monoclinic MoO4Pd (P2/c)
functional: PBEsol+DMFT
largest long-lived d-shell local moment in the paramagnetic state: 1.387 Bohr magnetons
maximum instantaneous local moment of a d shell: 1.588 Bohr magnetons